DFT results

ScAg2Zn10 (Fmmm) / DFT (r2SCAN) / distance between nearest zinc atoms: 2.54 Å / nearest-neighbour bond length d(Ag–Zn): 2.62 Å / nearest-neighbour bond length d(Sc–Zn): 3.08 Å
Ag2PbNiCl8 (P2/m) / r2SCAN+U+rVV10 / nearest-neighbour bond length d(Ni–Cl): 2.39 Å / nearest-neighbour bond length d(Ag–Cl): 2.53 Å / nearest-neighbour bond length d(Pb–Cl): 2.72 Å
Rh5IrPd2 (I4/mmm) / DFT (r2SCAN) / nearest-neighbour bond length d(Rh–Ir): 2.66 Å / distance between nearest rhodium atoms: 2.66 Å / distance between nearest palladium atoms: 2.71 Å
La2Pd9Au (P4/mmm) / DFT (r2SCAN) / nearest-neighbour bond length d(Pd–Au): 2.81 Å / distance between nearest palladium atoms: 2.81 Å / nearest-neighbour bond length d(La–Pd): 2.92 Å
Zn2InCr3S8 (R-3m) / DFT (r2SCAN) / nearest-neighbour bond length d(Zn–S): 2.33 Å / nearest-neighbour bond length d(Cr–S): 2.42 Å / nearest-neighbour bond length d(In–S): 2.57 Å
BaCaFeF7 (P2/c) / r2SCAN+U / nearest-neighbour bond length d(Fe–F): 1.87 Å / nearest-neighbour bond length d(Ca–F): 2.24 Å / nearest-neighbour bond length d(Ba–F): 2.59 Å
K2CaPbCl6 (P21/c) / r2SCAN+rVV10 / nearest-neighbour bond length d(Ca–Cl): 2.71 Å / nearest-neighbour bond length d(Pb–Cl): 2.87 Å / nearest-neighbour bond length d(K–Cl): 3.08 Å
Y2PdIn (P4/mmm) / DFT (r2SCAN) / nearest-neighbour bond length d(Y–In): 3.15 Å / nearest-neighbour bond length d(Y–Pd): 3.15 Å
C22H28N2O2S2 (C2) / r2SCAN+rVV10 / nearest-neighbour bond length d(C–H): 1.08 Å / distance between nearest carbon atoms: 1.39 Å / nearest-neighbour bond length d(C–O): 1.41 Å / nearest-neighbour bond length d(C–N): 1.46 Å / nearest-neighbour bond length d(C–S): 1.82 Å
Rb2CuIrCl6 (P-3m1) / r2SCAN+rVV10 / nearest-neighbour bond length d(Ir–Cl): 2.37 Å / nearest-neighbour bond length d(Cu–Cl): 2.50 Å / nearest-neighbour bond length d(Rb–Cl): 3.45 Å
C29H32N4O4 (I-4) / r2SCAN+rVV10 / nearest-neighbour bond length d(H–N): 1.01 Å / nearest-neighbour bond length d(C–H): 1.08 Å / nearest-neighbour bond length d(C–O): 1.37 Å / distance between nearest carbon atoms: 1.38 Å / nearest-neighbour bond length d(C–N): 1.39 Å
BaMg2AgGe (I4mm) / DFT (r2SCAN) / nearest-neighbour bond length d(Ag–Ge): 2.76 Å / nearest-neighbour bond length d(Mg–Ge): 2.78 Å / nearest-neighbour bond length d(Ba–Ge): 3.51 Å
Gd(SH)2Br (P21/m) / r2SCAN+rVV10 / nearest-neighbour bond length d(H–S): 1.35 Å / nearest-neighbour bond length d(H–Br): 2.77 Å / nearest-neighbour bond length d(Gd–S): 2.83 Å
CuGe2P3 (Imm2) / DFT (r2SCAN) / nearest-neighbour bond length d(Cu–P): 2.25 Å / nearest-neighbour bond length d(Ge–P): 2.30 Å
Ca2CuTeO6 (P21/c) / DFT (r2SCAN) / nearest-neighbour bond length d(Te–O): 1.92 Å / nearest-neighbour bond length d(Cu–O): 1.93 Å / nearest-neighbour bond length d(Ca–O): 2.34 Å
SrYCoO4 (I4mm) / r2SCAN+U / nearest-neighbour bond length d(Co–O): 1.87 Å / nearest-neighbour bond length d(Y–O): 2.27 Å / nearest-neighbour bond length d(Sr–O): 2.36 Å
VIrPd2 (Amm2) / DFT (r2SCAN) / nearest-neighbour bond length d(V–Ir): 2.67 Å / nearest-neighbour bond length d(V–Pd): 2.67 Å / nearest-neighbour bond length d(Ir–Pd): 2.69 Å / distance between nearest palladium atoms: 2.69 Å
Rh5Zn2GeB2 (P4/mbm) / DFT (r2SCAN) / nearest-neighbour bond length d(Rh–B): 2.14 Å / nearest-neighbour bond length d(Rh–Ge): 2.53 Å / nearest-neighbour bond length d(Zn–B): 2.63 Å
CsTlPuSe3 (P21/m) / r2SCAN+rVV10 / nearest-neighbour bond length d(Pu–Se): 2.71 Å / nearest-neighbour bond length d(Tl–Se): 2.98 Å / nearest-neighbour bond length d(Cs–Se): 3.50 Å
YCuSi2 (Cmcm) / DFT (r2SCAN) / distance between nearest silicon atoms: 2.32 Å / nearest-neighbour bond length d(Cu–Si): 2.36 Å / nearest-neighbour bond length d(Y–Si): 3.04 Å
Y8NiSn2 (C2/m) / DFT (r2SCAN) / nearest-neighbour bond length d(Y–Ni): 2.69 Å / nearest-neighbour bond length d(Y–Sn): 3.14 Å
Zr3CdH (Pm-3m) / DFT (r2SCAN) / nearest-neighbour bond length d(Zr–H): 2.24 Å / nearest-neighbour bond length d(Zr–Cd): 3.16 Å
LaAgBi2 (P4/nmm) / r2SCAN+rVV10 / nearest-neighbour bond length d(Ag–Bi): 2.95 Å / distance between nearest bismuth atoms: 3.21 Å / nearest-neighbour bond length d(La–Bi): 3.33 Å
YRhIr2B (P4/mmm) / DFT (r2SCAN) / nearest-neighbour bond length d(Ir–B): 2.09 Å / nearest-neighbour bond length d(Rh–B): 2.11 Å / nearest-neighbour bond length d(Y–Rh): 2.95 Å